Simulation summary

1. NbCoB in P-62m: DFT (r2SCAN) largest spin moment within a sphere 1.21 μB
2. Ba2CaC6O6N6 in R-3, Er on Ca's site: r2SCAN with HSE06 band edges (remark: 4f levels left out) transition level above valence band (-1/-3) 5.69 eV, transition level below conduction band (-1/-3) 0.34 eV